| Formula | Symmetry | System | Theory | Remark | Result |
|---|---|---|---|---|---|
| orthorhombic Ta2PtCu | Pmm2 | - | DFT-r2SCAN | - | interband ε2 (3 eV) 21; interband ε2 (5 eV) 14 |
| triclinic Zn(AsF6)2 (zinc hexafluoroarsenate) | P-1 | - | r2SCAN and r2SCAN+rVV10 | - | static dielectric constant 4.7 |
| HfSiO4 | I41/amd | Y on Hf's site next to a vacancy of O | DFT-HSE06 | shallow levels aren't counted | highest stable charge 1 e; lowest stable charge -3 e |
| hexagonal CsSmO2 | P63/mmc | - | DFT-r2SCAN | - | bulk modulus 81 GPa |
| rhombohedral Pt3AlO8 | R-3m | - | r2SCAN+rVV10 | - | computed whole band gap of the insulating spin 2.33 eV |
| La2SnBi6 | C2/m | - | r2SCAN+rVV10 | - | shear modulus 19.6 GPa; Young's modulus 50.6 GPa; Poisson ratio 0.29; density 9.54 g/cm³; hydrostatic bulk modulus 38.3 GPa; universal anisotropy index 1.7 |
| tetragonal PrCu2Ge2 | I4/mmm | - | DFT-r2SCAN | - | formation energy -0.58 eV/atom |
| Ca2Au4Ga3Sb | P-4m2 | - | DFT-r2SCAN | - | quadrupole coupling size (Sb) 105 MHz; highest NQR line (Sb) 31.6 MHz |